Computed values

formula  space group  theory  result
W$_{3}$Ni$_{2}$N  P4$_{1}$32  PBEsol+DMFT  largest lasting moment of a d shell in the paramagnet 0.073 μB; largest instantaneous moment of a d shell 1.061 μB
CrMnFe2  Immm  DFT-r2SCAN  quadrupole coupling size (Mn) 35.5 MHz; highest NQR line (Mn) 9.84 MHz; field gradient Vzz (Fe) 3.78 ×10²¹ V/m²; field gradient's asymmetry (Fe) 0.49